Formula; Symmetry; Theory; Direct absorption onset at α = 1 μm⁻¹ [eV]; Calculated onset–gap separation (E_onset − E_gap) [eV]; Direct absorption onset at α = 10 μm⁻¹ [eV]; α_dir(589 nm) [per μm]; η_max of an ideal 0.5 μm thick solar cell (direct transitions only) [%]
C11H9BrN2O2; P-1; r2SCAN+rVV10 shifted to the HSE06 gap; 3.93; 0.02; 4.11; 0.00; 0.1